With DFT (r2SCAN), we obtain for ZrCo₂Ge₂ (space group I4/mmm) an energy above the convex hull of 47 meV atom⁻¹, a cohesive energy of the solid of 5.00 eV/atom, a DOS at the Fermi level of 0.48 per eV per atom, an unrenormalized Sommerfeld coefficient γ_0 of 5.70 mJ/(mol K²) and a density of 8.08 g/cm^3.